{"compound": "La₃Ru₈P₈", "space_group": "#123", "method": "DFT (r2SCAN)", "enthalpy of formation [eV per atom]": -1.01}
{"compound": "ordered CuIn₀.₅Al₀.₅Se₂", "space_group": "#121", "system": "T/K = 300", "method": "DFT (r2SCAN)", "a-axis lattice thermal conductivity [W/(m K)]": 5.8, "lattice contribution to the b-axis thermal conductivity [W/(m K)]": 5.8, "κ_lat (c axis) [W/(m K)]": 5.4}
{"compound": "MgRhZn", "space_group": "P-62m", "method": "DFT (r2SCAN)", "density of states N(E) averaged over approximately E_F ± 0.2 eV [states/eV per atom]": 0.338}
{"compound": "BaBi2Se4", "space_group": "Cmcm", "system": "(001) surface, ending in Se over Bi and, on the other side, ending in BaSe over Se", "method": "r2SCAN+rVV10", "mean specific surface energy [J/m2]": 0.42, "mean surface stress (f_xx + f_yy)/2 (tension positive) [N/m]": -0.3}
{"compound": "Pt4Pd3Si", "space_group": "I4/mmm", "method": "DFT (LDA)", "density of states N(E) averaged over approximately E_F ± 0.2 eV [states/eV per atom]": 1.014}
{"compound": "AgAuGa₂Te₄", "space_group": "#82", "method": "r2SCAN+rVV10", "mean Bader charge on silver atoms [e]": 0.13, "mean Bader charge on gold atoms [e]": -0.24, "mean Bader charge on gallium atoms [e]": 0.69, "mean Bader charge on tellurium atoms [e]": -0.32}
{"compound": "Ta₅Cr", "space_group": "#12", "method": "DFT (r2SCAN)", "Néel temperature [K]": 39, "molecular-field ordering temperature [K]": 67, "energy width of the spin-wave spectrum [meV]": 143}
{"compound": "Y₃Sc₃Al₂N₈", "space_group": "#160", "system": "uniaxially strained by +1.5% along [11̄00]", "method": "r2SCAN+D3(BJ)-ATM", "energy relative to the unstrained structure [meV atom⁻¹]": 2.226, "uniaxial tensile stress (negative in compression) [GPa]": 3.983}
{"compound": "Hf₂Ni₂Pd", "space_group": "#127", "method": "DFT (r2SCAN)", "width of the hyperbolic region [eV]": 0.00, "avg. Im ε_inter for λ from 800 to 2500 nm": 45}
{"compound": "MgSO₄", "space_group": "#31", "system": "neutral vacancy on the oxygen sublattice (VO) (site 2 of 3), 24-atom simulation cell, with respect to the elemental phases", "method": "SevenNet-l3i5 (machine-learned potential)", "ΔE_f [eV]": 2.56}
{"compound": "α-rhombohedral B", "method": "DFT (r2SCAN)", "linear thermal expansion coefficient α_a at room temperature [×10⁻⁶ K⁻¹]": 3.7, "b-axis CTE at room temperature [×10⁻⁶ K⁻¹]": 3.7, "linear thermal expansion coefficient along the c axis at room temperature [×10⁻⁶ K⁻¹]": 3.2, "measured": "B (phase not stated): linear thermal expansion coefficient = 5 10⁻⁶/K (273 to 373 K)"}
{"compound": "tetragonal Mn₂Sb", "method": "DFT (r2SCAN)", "Drude plasma frequency [eV]": 2.88, "rms Fermi velocity ⟨v_F²⟩^(1/2) [×10⁵ m/s]": 3.32, "ρλ [×10⁻¹⁶ Ω m²]": 21.6, "minimum plasma frequency [eV]": 2.59, "maximum plasma energy ħω_p [eV]": 3.02, "product of bulk resistivity and mean free path (ρ_0λ) along the optimal axis [×10⁻¹⁶ Ω m²]": 20.4}